Tl$_{2}$LiNaCl$_{8}$ [I$\bar{4}$, #82] / r²SCAN+rVV10 / effective mass of electrons: 0.55 m_e
BaHf4N6 [Cmcm] / r2SCAN / effective mass of electrons: 0.73 m_e
GaCu$_{2}$EuSr$_{2}$O$_{7}$ [Ima2, #46] / r2SCAN / effective mass of electrons: 22.00 m_e
SnInBr$_{3}$ [C2/m, #12] / PBEsol / effective mass of electrons: 0.39 m_e